Simulation summary

We ran r²SCAN on monoclinic Ta<sub>3</sub>LaO<sub>9</sub> (P2<sub>1</sub>/m) and found that its shear modulus is 88.6 GPa, its modulus of elasticity is 219 GPa, its Poisson's ratio σ is 0.24, its D<sub>calc</sub> is 8.01 g/cc, its bulk modulus under hydrostatic loading is 137 GPa and its universal anisotropy index (5G_V/G<sub>R</sub> + K<sub>V</sub>/K<sub>R</sub> − 6) is 0.62.

When orthorhombic Pd<sub>2</sub>MgSi<sub>2</sub> (Fmmm) is calculated with r²SCAN, the shear modulus is 21.9 GPa, the modulus of elasticity is 62.1 GPa, the Poisson's ratio σ is 0.42, the D<sub>calc</sub> is 5.96 g/cc, the bulk modulus under hydrostatic loading is 119 GPa and the universal anisotropy index (5G_V/G<sub>R</sub> + K<sub>V</sub>/K<sub>R</sub> − 6) is 1.2.

We ran r²SCAN on RbKLi2Mn4As4 (Pmma) and found that its shear modulus is 23 GPa and its modulus of elasticity is 56 GPa.

We ran r²SCAN on orthorhombic CoFeCrGe (Imm2) and found that its shear modulus is 94.8 GPa, its modulus of elasticity is 239 GPa, its Poisson's ratio σ is 0.26, its D<sub>calc</sub> is 8.43 g/cc, its bulk modulus under hydrostatic loading is 168 GPa and its universal anisotropy index (5G_V/G<sub>R</sub> + K<sub>V</sub>/K<sub>R</sub> − 6) is 1.5.

We ran r2SCAN+U+rVV10 on CdCl2-type cobalt(II) chloride and found that its shear modulus is 14.9 GPa, its modulus of elasticity is 37.9 GPa, its Poisson's ratio σ is 0.28, its D<sub>calc</sub> is 3.44 g/cc, its bulk modulus under hydrostatic loading is 23.4 GPa and its universal anisotropy index (5G_V/G<sub>R</sub> + K<sub>V</sub>/K<sub>R</sub> − 6) is 3.4. As measured, it has a density of 3.356 g/cm³ (given as specific gravity) and a bulk modulus of 22.9 GPa.

When Cs2Ni2Mo3O12 (P213) is calculated with r2SCAN+U, the shear modulus is 32.1 GPa, the modulus of elasticity is 79.4 GPa, the Poisson's ratio σ is 0.23, the D<sub>calc</sub> is 4.58 g/cc, the bulk modulus under hydrostatic loading is 49.8 GPa and the universal anisotropy index (5G_V/G<sub>R</sub> + K<sub>V</sub>/K<sub>R</sub> − 6) is 0.07.

When monoclinic AlCsS<sub>2</sub> (C2/c) is calculated with r2SCAN+rVV10, the shear modulus is 17 GPa and the modulus of elasticity is 44 GPa.

When NaLa(CO3)2 (Pmc21) is calculated with r2SCAN+rVV10, the shear modulus is 35 GPa and the modulus of elasticity is 91 GPa.